DFT results

HSE06+SOC predicts that mobile electrons in BiSrO₃ [C2/c, no. 15] has a S (300 K, doping 1e+18 cm⁻³) of -428 μV/K, a S (300 K, doping 1e+19 cm⁻³) of -239 μV/K, a S (300 K, doping 1e+20 cm⁻³) of -87 μV/K and a S (300 K, doping 1e+21 cm⁻³) of -32 μV/K.
r2SCAN+SOC gives mobile electrons in ZrCa₆O₈ [Fm-3m, no. 225] a S (300 K, doping 1e+18 cm⁻³) of -562 μV/K, a S (300 K, doping 1e+19 cm⁻³) of -366 μV/K, a S (300 K, doping 1e+20 cm⁻³) of -180 μV/K and a S (300 K, doping 1e+21 cm⁻³) of -52 μV/K.